Simulation summary

When argyrodite-type Ag₇AsS₆ is calculated with r²SCAN, the cell volume V is 1161 Å³ and the number of formula units Z is 4.
When orthorhombic NbZr₂HfN₄ (space group Pmmm) is calculated with r²SCAN, the cell volume V is 92.87 Å³ and the number of atoms in the cell is 8.
We ran HSE06 on orthorhombic MoTa₂Si (space group Ama2) and found that its cell volume V (Z = 4) is 252.6 Å³.
When tetragonal InK₄Br₅ (space group I4/m) is calculated with PET-OMAD-S (machine-learned potential), the cell volume V (Z = 2) is 698.4 Å³ and the volume per atom is 34.92 Å³.